Computed values

Calculations on a disordered solid solution of Zn0.886Hg0.114Te (space group F-43m) with hybrid DFT (HSE06) yield a theoretical E_gap of 1.97 eV. With hybrid DFT (HSE06), we obtain for Ca3Mo2O7 (space group Cc) a theoretical E_gap of 1.66 eV. Calculations on Na2CdBr4 (space group Cmmm) with hybrid DFT (HSE06) yield a theoretical E_gap of 4.38 eV. Calculations on C4H4KN3O5 (space group P21/c) with hybrid DFT (HSE06) yield a theoretical E_gap of 5.17 eV. With DFT (PBEsol), we obtain for ordered CdSi0.5Ge0.5P1.5As0.5 (space group P1) a theoretical E_gap of 1.02 eV. With B3PW91, we obtain for K2NiF4-type Ca2SiO4 (+1.5% shear strain between [001] and [100]) a theoretical E_gap of 6.44 eV. Calculations on CdTcCl6 (space group P-31m) with hybrid DFT (HSE06) yield a theoretical E_gap of 2.99 eV. Calculations on Ba4B2O6BrCl (space group P3m1) with hybrid DFT (HSE06) yield a theoretical E_gap of 4.91 eV. Calculations on a disordered solid solution of Sc2Te2.25Se0.75 (space group Fddd) with hybrid DFT (HSE06) yield a theoretical E_gap of 0.74 eV. Calculations on monoclinic MoO2 with r2SCANh yield a theoretical E_gap of 0.00 eV. With DFT (r2SCAN), we obtain for Ca4AuBi (space group P21/m) a theoretical E_gap of 0.00 eV. Calculations on NaRaPS4 (space group P21/m) with hybrid DFT (HSE06) yield a theoretical E_gap of 3.46 eV.